Computed values

ilmenite-type zinc metatitanate (space group R3̄, no. 148), element: O by r²SCAN, with a core hole -> mean O 1s BE (with core hole) 527.92 eV, range of O 1s core-level binding energies across sites 0.00 eV